Computed values

[time-dependent r2SCAN] BeCN₂ in Pna2₁: energy loss at the strongest EEL peak by time-dependent density functional theory = 30.5 eV
[time-dependent r2SCAN] MgMnTiO₄ in Imma: energy loss at the strongest EEL peak by time-dependent density functional theory = 23.4 eV